Computed values

rev-vdW-DF2 run on GaCu₂BS₄ (#82), +4.5% uniaxial strain along [100] finished: theoretical smallest direct gap = 1.610 eV
DFT (r2SCAN) run on olivine manganese(III) orthophosphate, P 2p level, reference: CoP, in space group 62 finished: binding energy from the valence band top = 131.55 eV, binding energy shift = 2.05 eV, initial state part of the shift = -0.22 eV, screening part of the shift = 2.27 eV
r²SCAN+rVV10 run on Ba2MgAu3Sb4 (P-4m2) finished: states at the Fermi level = 0.13 per eV per atom
MACE-MPA-0 (machine-learned potential) run on SnPd₇ (#225) finished: formation energy = -0.3 eV per atom
DFT (r2SCAN) run on SnInPd₂ (#59) finished: quadrupole coupling size (In) = 136 MHz, highest NQR line (In) = 22.6 MHz, field gradient Vzz (Sn) = 7.89 ×10²¹ V/m², field gradient's asymmetry (Sn) = 0.27
DFT (r2SCAN) run on ordered AgGa₂.₅Al₂.₅ (#12) finished: formation energy = 0.1 eV per atom
DFT (r2SCAN) run on ZrCu4Zn5 (P4/mmm) finished: mean Bader basin volume (Zr) = 16.2 Å³, mean Bader basin volume (Cu) = 12.9 Å³, mean Bader basin volume (Zn) = 13.6 Å³
DFT (r2SCAN) run on NbSb₃O₈ (#7), at 300 K finished: frequency below which heat is carried in 100 nm grains (50%) = 71 cm-1, frequency below which heat is carried in 100 nm grains (90%) = 277 cm-1
DFT (r2SCAN) run on Ca6Au2N3Cl (P-3m1) finished: mean Bader basin volume (Ca) = 13.1 Å³, mean Bader basin volume (Au) = 33.8 Å³, mean Bader basin volume (N) = 20.7 Å³, mean Bader basin volume (Cl) = 28.5 Å³
DFT (r2SCAN) run on ZnPtSr₂ (#38) (remark: metallic, and in good metals electrons carry most of the heat) finished: electronic thermal conductivity by Wiedemann Franz at 300 K = 35 W/(m K), bulk over shear modulus = 1.96, longitudinal sound speed = 3.17 km/s, transverse sound speed = 1.75 km/s, mean sound speed = 1.94 km/s, Debye temperature = 189 K, minimum lattice thermal conductivity = 0.40 W/(m K)
rVV10 run on PNF₂ (#36), Sn(P), 1 in 8 finished: net spin moment of the cell = 1 μB, largest spin moment on one atom = 0.269 μB
DFT (r2SCAN) run on AuGd (#63) finished: nearest neighbours (Gd–Au) = 3.03 Å